| Compound | Symmetry | System | Theory | Remark | Thermoelectric power (TEP) at 600 K with doping of 1e+18 per cubic centimetre [uV/K] | Thermoelectric power (TEP) at 600 K with doping of 1e+19 per cubic centimetre [uV/K] | Thermoelectric power (TEP) at 600 K with doping of 1e+20 per cubic centimetre [uV/K] | Thermoelectric power (TEP) at 600 K with doping of 1e+21 per cubic centimetre [uV/K] |
|---|---|---|---|---|---|---|---|---|
| Sr3Ga3Ge2NbO14 | P321 | electrons | r²SCAN+SOC | - | -629 | -432 | -245 | -93 |
| MgC2S2O6F6 (Mg(OTf)2) | R-3 | holes | HSE06+SOC | The holes are so heavy that they may hop rather than move in bands, which the calculation assumes | 885 | 686 | 488 | 287 |
| SrAuScTe3 | P21/m | electrons | r²SCAN+SOC | The undoped crystal's own electrons and holes change the coefficient by 10 μV/K or more up to 10¹⁸ per cm³ at 300 K, up to 10¹⁹ at 600 K and up to 10¹⁹ at 900 K, and the second set's often at heavier doping and lower temperature too. Those values, of which some even have their sign reversed, hang on the gap, and on giving electrons and holes the same relaxation time. r2SCAN usually makes a gap too narrow. HSE06 gives these bands a gap of 0.57 eV | -15 | -247 | -140 | -37 |
| PrTeCl | P4/nmm | holes | r²SCAN+SOC | The undoped crystal's own electrons and holes change the coefficient by 10 μV/K or more up to 10¹⁸ per cm³ at 600 K and up to 10¹⁹ at 900 K, and the second set's often at heavier doping and lower temperature too. Those values hang on the gap, and on giving electrons and holes the same relaxation time. r2SCAN usually makes a gap too narrow. In the DFT code and without spin-orbit coupling, HSE06 gives these bands a gap of 1.01 eV | 396 | 323 | 158 | 50 |
| HgC4N3H5Cl2 | P21/m | holes | r²SCAN+SOC | - | 747 | 549 | 354 | 176 |
| C4H18Cl6Hg3N2O2S2 | P-1 | electrons | r²SCAN+SOC | - | -621 | -423 | -229 | -54 |
| Y3In3HfSe8 | R-3m | electrons | HSE06+SOC | - | -538 | -364 | -173 | -48 |
| V2WO8 | Cm | electrons | r²SCAN+SOC | - | -695 | -497 | -301 | -115 |